Crystal & Space group & Method & Electron density-of-states effective mass [mₑ] & Effective density of states in the conduction band at 300 K [cm^-3] & Splitting between the lowest and second-lowest conduction bands [eV] & Hole effective mass [mₑ] & DOS effective mass m*$_{DOS}$ (holes) [mₑ] & N$_v$ at 300 K [cm^-3] \\
\hline
ordered Ba$_{0.5}$Sr$_{0.5}$BeCl$_4$ & R$\bar{3}$ & r2SCAN+rVV10 & 2.2 & 8e+19 & 0.23 & 5.7 & 7.4 & 5e+20 \\